First-principles data

Calculations on HgNbVO6 (space group Cm, #8) with r2SCAN+D4 yield a lowest optical vibration of -38 cm⁻¹ and a highest vibration at Γ, with the longitudinal shift of 981 cm⁻¹.
Calculations on an aluminum dopant on a silicon site (AlSi) (5-fold site) in LaIrSi3 (space group I4mm, #107) (16.7% Al-doped) with DFT (LDA) yield a density of states within about 0.4 eV of the Fermi level of 0.332 states/eV per atom.
With DFT-r2SCAN, we obtain for a (001)-oriented surface of alpha-PbO2-type magnesium fluoride a surface energy of 0.90 J/m2.
With DFT-r2SCAN, we obtain for Nb3WAl2C2 (space group P3m1, #156) a theoretical band gap of 0.00 eV.